DFT results

- Ag<sub>3</sub>Br<sub>2</sub>Cl<sub>6</sub>Tc in C2/m, No. 12: r2SCAN+rVV10 E<sub>hull</sub> 12 meV/atom, cohesive energy per atom 2.99 eV/atom, density of states at the Fermi level 0.39 per eV per atom, Sommerfeld parameter γ from the bare DOS at E<sub>F</sub> 11.2 mJ/(mol K²), volumetric mass density 4.59 g/cc
- PtIn in C2/m: DFT (r2SCAN) E<sub>hull</sub> 54 meV/atom, cohesive energy per atom 4.61 eV/atom, density of states at the Fermi level 0.33 per eV per atom, Sommerfeld parameter γ from the bare DOS at E<sub>F</sub> 1.54 mJ/(mol K²), volumetric mass density 13.65 g/cc, heat of formation with spin-orbit effects included -0.537 eV/atom
- CaLaZnIn in F-43m: DFT (r2SCAN) E<sub>hull</sub> 30 meV/atom, cohesive energy per atom 2.96 eV/atom, density of states at the Fermi level 0.37 per eV per atom, Sommerfeld parameter γ from the bare DOS at E<sub>F</sub> 3.48 mJ/(mol K²), volumetric mass density 5.34 g/cc
- Co<sub>2</sub>Cu<sub>3</sub>Hf<sub>3</sub> in P-62m, No. 189: DFT (r2SCAN) E<sub>hull</sub> 132 meV/atom, cohesive energy per atom 5.19 eV/atom, density of states at the Fermi level 0.66 per eV per atom, Sommerfeld parameter γ from the bare DOS at E<sub>F</sub> 12.48 mJ/(mol K²), volumetric mass density 11.48 g/cc, heat of formation with spin-orbit effects included -0.166 eV/atom
- holmium dodecaboride (HoB12) in Fm-3m, No. 225: DFT (r2SCAN) E<sub>hull</sub> 0.0 meV/atom, density of states at the Fermi level 0.07 per eV per atom, Sommerfeld parameter γ from the bare DOS at E<sub>F</sub> 2.2 mJ/(mol K²), volumetric mass density 4.69 g/cc; vs experimental value: density 4.67 g/cm³ (cubic)
- hexagonal perovskite Ba<sub>3</sub>Ir<sub>2</sub>NiO<sub>9</sub>: r2SCAN+U E<sub>hull</sub> 10 meV/atom, density of states at the Fermi level 0.43 per eV per atom, Sommerfeld parameter γ from the bare DOS at E<sub>F</sub> 15.2 mJ/(mol K²), volumetric mass density 8.10 g/cc, heat of formation with spin-orbit effects included -1.979 eV/atom
- AgGa<sub>7</sub>Sr<sub>2</sub> in P-4m2, No. 115: DFT (r2SCAN) E<sub>hull</sub> 1 meV/atom, cohesive energy per atom 3.09 eV/atom, density of states at the Fermi level 0.26 per eV per atom, Sommerfeld parameter γ from the bare DOS at E<sub>F</sub> 6.1 mJ/(mol K²), volumetric mass density 6.09 g/cc
- P<sub>2</sub>SSc<sub>4</sub>Se in I-4m2, No. 119: DFT (r2SCAN) E<sub>hull</sub> 21 meV/atom, cohesive energy per atom 5.44 eV/atom, density of states at the Fermi level 0.37 per eV per atom, Sommerfeld parameter γ from the bare DOS at E<sub>F</sub> 6.96 mJ/(mol K²), volumetric mass density 3.87 g/cc
- Ga<sub>6</sub>Pd in Cmcm, No. 63: DFT (r2SCAN) E<sub>hull</sub> 64 meV/atom, cohesive energy per atom 3.15 eV/atom, density of states at the Fermi level 0.29 per eV per atom, Sommerfeld parameter γ from the bare DOS at E<sub>F</sub> 4.83 mJ/(mol K²), volumetric mass density 7.09 g/cc
- FePt<sub>2</sub> in Cmcm, No. 63: DFT (r2SCAN) E<sub>hull</sub> 16 meV/atom, cohesive energy per atom 5.64 eV/atom, density of states at the Fermi level 0.65 per eV per atom, Sommerfeld parameter γ from the bare DOS at E<sub>F</sub> 4.56 mJ/(mol K²), volumetric mass density 17.08 g/cc, heat of formation with spin-orbit effects included -0.277 eV/atom
- CoMoNi<sub>14</sub> in Amm2, No. 38: DFT (r2SCAN) E<sub>hull</sub> 74 meV/atom, cohesive energy per atom 4.66 eV/atom, density of states at the Fermi level 1.08 per eV per atom, Sommerfeld parameter γ from the bare DOS at E<sub>F</sub> 40.8 mJ/(mol K²), volumetric mass density 9.35 g/cc
- Al<sub>2</sub>IrMg<sub>4</sub>Pt in P-6m2, No. 187: DFT (r2SCAN) E<sub>hull</sub> 3 meV/atom, cohesive energy per atom 4.01 eV/atom, density of states at the Fermi level 0.44 per eV per atom, Sommerfeld parameter γ from the bare DOS at E<sub>F</sub> 8.32 mJ/(mol K²), volumetric mass density 6.36 g/cc, heat of formation with spin-orbit effects included -0.651 eV/atom
- Au<sub>5</sub>EuIn in I-4m2, No. 119: DFT (r2SCAN) E<sub>hull</sub> 0.0 meV/atom, cohesive energy per atom 3.60 eV/atom, density of states at the Fermi level 0.36 per eV per atom, Sommerfeld parameter γ from the bare DOS at E<sub>F</sub> 5.95 mJ/(mol K²), volumetric mass density 14.54 g/cc, heat of formation with spin-orbit effects included -0.507 eV/atom
- Au<sub>3</sub>Nb<sub>2</sub> in I4/mmm, No. 139: DFT (r2SCAN) E<sub>hull</sub> 35 meV/atom, cohesive energy per atom 4.77 eV/atom, density of states at the Fermi level 0.66 per eV per atom, Sommerfeld parameter γ from the bare DOS at E<sub>F</sub> 7.80 mJ/(mol K²), volumetric mass density 14.78 g/cc, heat of formation with spin-orbit effects included -0.173 eV/atom
- Al<sub>12</sub>Mg<sub>16</sub>Mn in Cm, No. 8: DFT (r2SCAN) E<sub>hull</sub> 27 meV/atom, cohesive energy per atom 2.56 eV/atom, density of states at the Fermi level 0.32 per eV per atom, Sommerfeld parameter γ from the bare DOS at E<sub>F</sub> 21.8 mJ/(mol K²), volumetric mass density 2.27 g/cc
- Ag<sub>2</sub>BiGeSe<sub>4</sub> in Pmn2<sub>1</sub>, No. 31: r2SCAN+rVV10 E<sub>hull</sub> 123 meV/atom, cohesive energy per atom 3.13 eV/atom, density of states at the Fermi level 0.23 per eV per atom, Sommerfeld parameter γ from the bare DOS at E<sub>F</sub> 4.32 mJ/(mol K²), volumetric mass density 6.64 g/cc, heat of formation with spin-orbit effects included -0.161 eV/atom